First-principles data

r²SCAN run on tetragonal Cs2Li2SeTe [#99] finished: unit-cell volume = 193.4 Å³, number of atoms in the cell = 6
r²SCAN+rVV10 run on hexagonal InNV2 [#194] finished: unit-cell volume (8 atoms) = 103.3 Å³
GGA-PBE run on MoFePtNi [P4mm] finished: unit-cell volume (4 atoms) = 54.22 Å³
r²SCAN run on tetragonal AlSc5Zn4 [#123] finished: unit-cell volume (10 atoms) = 186.3 Å³, volume per atom = 18.63 Å³
GGA-PBE run on orthorhombic LiO4Ti3 [#65] finished: unit-cell volume (Z = 2) = 148.2 Å³, volume per atom = 9.264 Å³
PET-OMat-S (machine-learned potential) run on tetragonal Cl7K3Mn2 [#139] finished: unit-cell volume = 659.0 Å³, number of formula units Z = 2, volume per atom = 27.46 Å³
r²SCAN run on orthorhombic LiN12Na2Nb3Sc6 [#42] finished: unit-cell volume = 1088 Å³, number of formula units Z = 4
r²SCAN+rVV10 run on tetragonal BGaP2 [#115] finished: unit-cell volume (4 atoms) = 62.21 Å³
GGA-PBE run on K2MnI6 [P21/c] finished: unit-cell volume (18 atoms) = 732.6 Å³
GGA-PBE run on cubic CuO [#225] finished: unit-cell volume (Z = 4) = 76.59 Å³
PET-OMat-S+D3(BJ) (machine-learned potential) run on In3B2As5 [Imm2] finished: unit-cell volume = 430.7 Å³, number of formula units Z = 2
PBE+D3(BJ) run on cinnabar-type HgSe finished: unit-cell volume = 155.6 Å³, number of atoms in the cell = 6, volume per atom = 25.93 Å³
GGA-PBE run on orthorhombic Au2Pd [#63] finished: unit-cell volume (Z = 4) = 203.8 Å³
vdW-DF2 run on monoclinic Bi4CsTe6 [#12] finished: unit-cell volume = 3742 Å³, number of formula units Z = 8, volume per atom = 42.52 Å³
GGA-PBEsol run on trigonal Cd2Hg3MgSe6 [#156] finished: unit-cell volume (Z = 1) = 338.6 Å³
Stillinger-Weber (force field) run on orthorhombic Cd7HgSeTe7 [#25] finished: unit-cell volume = 530.6 Å³, number of atoms in the cell = 16